Calculated properties

Compound  Symmetry  Functional  Remark  Highest zone-center phonon [cm⁻¹]
α-nickel pyrophosphate  -  r2SCAN+U  without LO-TO splitting  1231
FrOsF6 (francium osmium fluoride)  R-3m  DFT (PBEsol)  without LO-TO splitting  663
RuC4O4F6  P-1  r2SCAN+rVV10  without LO-TO splitting  1638
BaCaCdSe3  Cmcm  DFT (PBEsol)  without LO-TO splitting  222